- Sc4GaTe2Se (space group P2/m): DFT (r2SCAN) interband ε2 at 3 eV 8.7, interband ε2 at 5 eV 8.3
- Hf2ON2 (space group P1): DFT (r2SCAN) effective hole mass 5° away from the [101] direction 1.2 m_e, effective hole mass 14° away from the [011] direction 2.5 m_e, effective hole mass 14° away from the [110] direction 4.2 m_e
- SrCa2YPt (space group P4/mmm): DFT (r2SCAN) mean atomic volume 36 Å³ per atom
- RaLa2PdO5 (space group P4/mbm): hybrid DFT (HSE06) calculated smallest direct gap 4.24 eV, bandgap calculated with spin–orbit coupling (SOC) 4.18 eV, calculated direct band gap with SOC 4.22 eV
- RbLiCl2 (space group P4/nmm), (1 0 0) surface plane, 9.4 Å thin film: HSE12s surface electron affinity (EA) 1.3 eV
- Y5ZrRh6 (space group Immm): DFT (r2SCAN) position of the reflectivity dip 450 nm, reflectance at the dip 33 %
- Cu4(PO4)3 (space group C2/c): DFT (r2SCAN) average partial charge on copper by Bader partitioning 1.37 e, average partial charge on phosphorus by Bader partitioning 3.86 e, average partial charge on oxygen by Bader partitioning -1.42 e
- HfCl2F2 (space group P2/c): r²SCAN+rVV10 effective hole mass 4° away from the [101] direction 1.2 m_e, mh* along [10−1] 32 m_e, m*h,b 47 m_e
- CdFe2O4 (space group Imma): hybrid DFT (HSE06) transverse acoustic velocity vT in polycrystalline form 3.356 km/s, Debye characteristic temperature from elastic data 494.6 K
- Ac2MgCoO6 (space group Fm-3m): r²SCAN+U mean atomic volume 12 Å³ per atom
- Ca2CoSi (space group R3m): r²SCAN+rVV10 EFG tensor eigenvalue Vzz for Co 2.48 ×10²¹ V/m², EFG asymmetry parameter η at the Co site 0.61, size of the Co NMR quadrupolar coupling CQ 25.2 MHz, position of the highest-frequency peak in the cobalt NQR spectrum 5.19 MHz, EFG tensor eigenvalue Vzz for Si 4.36 ×10²¹ V/m², EFG asymmetry parameter η at the Si site 0.05
- Cu2ZnBr4 (space group I-42m): GFN1-xTB (tight binding) mean atomic volume 27 Å³ per atom
- CdInPS (space group R3m), T = 600 K: r²SCAN+rVV10 frequency below which phonons contribute 50% of κL 39 cm⁻¹, frequency below which phonons contribute 90% of κL 89 cm⁻¹
- InSbS4 (space group I-4): DFT (r2SCAN) bulk modulus B0 14 GPa
- τ-MnAl, ε_biax = -0.8% in the (110) plane: SCAN density of states within about 0.2 eV of the Fermi energy 0.504 states/eV per atom, average band velocity magnitude at EF 5.256 10⁵ m/s, spin polarization near EF -47.33 %, largest single-site spin moment (m_max) 2.742 μ_B, energy difference ΔE with respect to the unstrained lattice 0.043 meV atom⁻¹, mean biaxial stress (tension positive) -1.669 GPa [observed: unstrained MnAl (τ, P4/mmm): ordered moment 1.94 μB (for Mn)]
- BaCa3Sn2Sb4 (space group C2), pressure: 2 GPa: DFT-PBEsol calculated bandgap energy 0.0 eV
- Ce2Zn17 (space group P6_3/mmc): DFT (r2SCAN) partial DOS of Ce 5d states at EF per eV and Ce atom 0.71, partial DOS of Zn 3d states at EF per eV and Zn atom 0.006
- Ca10(PO4)6S (space group P-3), at 300 K: DFT (r2SCAN) lattice thermal conductivity (κl) along [100] 1.2 W/m-K, κL,b 1.2 W/m-K, κL along c 1.6 W/m-K
- Li5Ni4AlO10 (space group P1): r²SCAN+U hull distance 4 meV atom⁻¹, mass density 4.57 g cm⁻³
- Ba2CoReO6 (space group Fm-3m): r²SCAN+U mean onsite force constant of the barium atoms 106 N/m, mean onsite force constant of the cobalt atoms 119 N/m, mean onsite force constant of the rhenium atoms 638 N/m, mean onsite force constant of the oxygen atoms 155 N/m
- Sr2CuAu4Ga3 (space group P-4m2): DFT (r2SCAN) electronic density of states N(EF) with SO coupling 0.42 per eV per atom
- Cr3HfCN3 (space group P4/mmm): PET-OMat-S (machine-learned potential) formation energy from the elements -0.5 eV/atom
- LaPd2SbAs (space group P4/nmm): DFT (r2SCAN) mean ε2 over 800–2500 nm (interband only, no Drude term) 34
- Bi2Ge2O7 (space group C2/m): DFT (r2SCAN) hull distance 48 meV atom⁻¹, energy of cohesion 4.51 eV/atom, mass density 6.91 g cm⁻³, SOC-corrected formation energy -1.487 eV/atom